Calculated properties

wurtzite BeO (No. 186) by r2SCAN0 (remark: the highest polar mode's) → TO phonon frequency at Γ 757 cm-1 [experiment: zone-centre TO phonon 682 cm⁻¹ (wurtzite (bromellite), A1)]